| formula | symmetry | method | hole-band spin splitting [meV] | linear-in-k valence-band spin-splitting parameter [eV Å] | spin-orbit-induced spin splitting in the conduction band [meV] | conduction-band spin-splitting coefficient α [eV Å] |
|---|---|---|---|---|---|---|
| AuCdRbS2 | Pcca | r2SCAN+SOC | 0.00 | 0.00 | 0.00 | 0.00 |
| C8H24AsInSi2 | P-1 | r2SCAN+SOC | 0.00 | 0.00 | 0.00 | 0.00 |